crystal; space group; method; result; expt.
orthorhombic BaAg₂SnSe₄; I222; PBEsol; "density 6.01 g/cm³; states at Fermi level 0.01 per eV per atom"; density = 5.88 g/cm³ (orthorhombic, X-ray density)
tetragonal LiNi₄As₂; P4₂/mnm; r2SCAN; "density 7.13 g/cm³; energy above competing phases 9 meV/atom; cohesive energy 4.07 eV/atom; states at Fermi level 0.61 per eV per atom"; -